Computed values

At the GGA-PBE level, rock-salt RbBr (Fm-3m) shows a formation energy of -1.8 eV/atom. Experimentally, RbBr (Fm-3m) has a formation enthalpy of -389 kJ/mol (298 K).
At the r2SCAN with spin–orbit coupling level, Fe3Ni (P4/mmm) shows a spin magnetisation of 2.34 T.
According to AM05, CsLiHfBr4Cl2 (#5) has a calculated band gap of 3.6 eV.
At the r2SCAN+rVV10 level, the (010) surface of ZnInF3 (Cmcm) (ending in In over 2 F, from the bulk band edges) shows a surface electron affinity of 4.1 eV.
According to r²SCAN, Sr3MoO6 (P21/c) (at 8 GPa) has a lattice constant a of 5.702 Å, a lattice constant b of 5.976 Å, a lattice constant c of 9.977 Å, a density of 5.427 g/cm³, a mean distance to the nearest neighbour of 2.062 Å and a shortest distance from O to its first shell of neighbours of 1.909 Å.
According to r2SCAN+rVV10 shifted to the HSE06 gap, PuPS4 (#2) has a calculated onset above band gap of 0.02 eV, an onset of direct absorption at 10 per μm of 4.25 eV, a direct absorption at 589 nm of 0.00 per μm and an efficiency of an ideal solar cell 0.5 μm thick by direct absorption of 7.9 %.
According to r²SCAN, Ba3Bi2O7 (#139) has an electrons per atom (filled shells, O 2p) of 5.1 and a band centre from the Fermi level (filled shells, O 2p) of -3.32 eV.
According to r²SCAN, Nd2(C2O4)(HPO3)2·4H2O (#2) has a formation energy of -1.8 eV/atom.